| Crystal | Symmetry | Method | Remark | Result |
|---|---|---|---|---|
| BiSbSe3 | R3m | DFT-LDA | - | cell volume (hexagonal axes) 406.3 Å³; number of atoms in the cell 15 |
| MnBSi | P21/m | DFT (PBEsol) | - | cell volume 58.25 Å³; number of formula units Z 2 |
| orthorhombic GeS2 | Fdd2 | B3LYP | it relaxed far from the starting structure | cell volume (72 atoms) 2223 Å³ |
| YIr2Al | R-3m | DFT (r2SCAN) | - | cell volume (hexagonal axes, Z = 9) 622.1 Å³ |
| WTeBr9 | P21/m | r2SCAN+U+rVV10 | - | cell volume 710.6 Å³; number of formula units Z 2 |
| rhombohedral Ga₂Ge₂SeS | #160 | r2SCAN+D4 | - | cell volume (hexagonal axes) 417.2 Å³; number of atoms in the cell 18 |
| orthorhombic AlGa₂N₃ | #36 | r2SCANh | - | cell volume (24 atoms) 263.3 Å³ |
| orthorhombic NiMo₁₂Si₃ | #47 | DFT (r2SCAN) | - | cell volume 232.2 Å³; number of atoms in the cell 16; volume per atom 14.51 Å³ |